Simulation summary

* LiZr3O6 in Cm: SevenNet-l3i5 (machine-learned potential) unit cell volume (20 atoms) 259.1 Å³, volume per atom 12.95 Å³
* SbAsP2Se6 in P1: r²SCAN+rVV10 unit cell volume 268.8 Å³, number of atoms in the cell 10, volume per atom 26.88 Å³
* LuScCCl2 in P2/m: SevenNet-l3i5+D3(BJ) (machine-learned potential) unit cell volume 192.0 Å³, number of atoms in the cell 10
* YZnAl in P-62m: MACE-MPA-0 (machine-learned potential) unit cell volume 183.6 Å³, number of formula units Z 3
* HfNiAl5 in P4/mmm: r2SCAN unit cell volume 111.1 Å³, number of formula units Z 1
* PbP2Te4 in R-3m: LDA unit cell volume (hexagonal axes) 555.0 Å³, number of atoms in the cell 21
* MgZnO2 in P3m1: WC unit cell volume 47.73 Å³, number of formula units Z 1
* YZr5N6 in C2/m: PET-OMat-S (machine-learned potential) unit cell volume 299.3 Å³, number of formula units Z 2
* Bi2ZnO5 in Pbca: r2SCAN unit cell volume 892.2 Å³, number of formula units Z 8
* Mo4S7Se in Pm: PBE+D3(BJ) unit cell volume 210.9 Å³, number of formula units Z 1
* AlTaN2 in P63/mmc: r2SCAN unit cell volume 75.28 Å³, number of formula units Z 2, volume per atom 9.410 Å³
* rhombohedral cobalt hexafluorozirconate: r2SCAN unit cell volume (hexagonal axes, 24 atoms) 359.3 Å³
* LuAlBr5Cl in P1: PET-OMat-S+D3(BJ) (machine-learned potential) unit cell volume (Z = 1) 232.7 Å³
* Co2Ni in Pnma: r2SCAN unit cell volume (Z = 4) 127.7 Å³
* Nb6Pt3Cu2Ni in C2/m: vdW-DF2 unit cell volume 404.9 Å³, number of atoms in the cell 24
* Na2SrGeS4 in R3c: LDA unit cell volume (hexagonal axes, Z = 18) 3133 Å³
* Eu2SiO4 (europium orthosilicate) in Pnma: r2SCAN unit cell volume 384.4 Å³, number of atoms in the cell 28
* La4SnGe3 in Cm: r2SCAN unit cell volume 455.0 Å³, number of formula units Z 2
* WTeMoO9 in P3m1: CHGNet 0.3.0 (machine-learned potential) unit cell volume (12 atoms) 170.5 Å³, volume per atom 14.21 Å³
* MgHf3N in Pm-3m: r2SCAN unit cell volume (Z = 1) 88.30 Å³
* MnCoNiGa in P4/nmm: r2SCAN unit cell volume 94.32 Å³, number of formula units Z 2
* W5B2C3 in P-6m2: r2SCAN unit cell volume (10 atoms) 108.0 Å³, volume per atom 10.80 Å³
* GeP2Se6 in R3: r²SCAN+rVV10 unit cell volume (hexagonal axes) 669.6 Å³, number of formula units Z 3, volume per atom 24.80 Å³
* Zr2CN in R-3m: r²SCAN+rVV10 unit cell volume (hexagonal axes) 150.2 Å³, number of formula units Z 3, volume per atom 12.52 Å³